Simulation summary

crystal & symmetry & case & method & remark & result \\
\hline
Rb4MnF6 & R-3c & - & r2SCAN+U & - & average Rb Bader charge 0.89 e; average Mn Bader charge 1.61 e; average F Bader charge -0.86 e \\
orthorhombic KNaS & Pnma & H at an interstitial site & r2SCAN with HSE06 band edges & - & (0/+1) level relative to the valence band maximum 2.01 eV; (0/+1) level's depth below the conduction band minimum 1.60 eV \\
orthorhombic Na$_{2}$MnCl$_{5}$ & Cmcm & - & r2SCAN+U+rVV10 shifted to the HSE06 gap & - & computed absorption onset relative to the band gap 0.29 eV; lowest photon energy with direct absorption coefficient α$_{dir}$ ≥ 10 μm⁻¹ 2.86 eV; 589 nm absorption coefficient due to k-conserving transitions 0.00 per μm; ideal solar conversion efficiency of a 0.5 micron thick PV cell without phonon-assisted absorption 9.8 % \\
hexagonal CdTe & P6$_{4}$22 & Cd-on-Te antisite, optimal growth conditions for forming the defect & r2SCAN+rVV10 with HSE06 band edges & further charges may be stable; From another starting structure this defect rearranged the whole cell, so a lower form exists, its energies are upper limits, and its levels may be wrong & E$_{form}$ (E$_{F}$ at midgap) 1.15 eV \\
monoclinic TiMoS$_{3}$ & P2$_{1}$/m & - & r2SCAN & - & formation energy from the elements -1.2 eV/atom \\
Al0.75Sc0.25F3 & R-3c & random alloy & HSE06 & - & computed band-gap energy (incl. SOC) 9.11 eV \\
pyrochlore Lu$_{2}$V$_{2}$O$_{7}$ & - & neutral Lu vacancy, Lu-rich limit & r2SCAN+U & - & change in total magnetization -3 Bohr magnetons \\
tetragonal TiPd$_{2}$Sb & P4/mmm & - & PBEsol & - & K$_{0}$ 163 GPa \\
tetragonal ScZrSi$_{2}$Bi$_{2}$ & P4mm & - & PBEsol & - & atomic volume 21 Å^3/atom \\
triclinic Cs$_{4}$PoO$_{4}$ & P$\bar{1}$ & - & r2SCAN+rVV10 & - & V$_{zz}$(Po) -43.1 ×10²¹ V/m²; EFG asymmetry parameter η at the Po site 0.07 \\
tetragonal Sc$_{5}$Ni$_{4}$Ru & P4/mmm & - & r2SCAN & - & ħω_p 5.20 eV; √⟨v_F²⟩ 5.30 ×10⁵ m/s; ρ$_{0λ}$ product 10.2 ×10⁻¹⁶ Ω m²; min. plasma freq. 5.00 eV; largest principal plasma frequency 5.59 eV; best-axis ρλ 9.22 ×10⁻¹⁶ Ω m² \\
amorphous silicon aluminum oxynitride (Al/(Si+Al) = 0.1, N/(N+O) = 0.9) & - & - & r2SCAN+rVV10 & a learned potential made the glass & harmonic lattice specific heat C$_{V}$ at 500 K 0.959 J/g·K; harmonic lattice specific heat C$_{V}$ at 600 K 1.03 J/g·K \\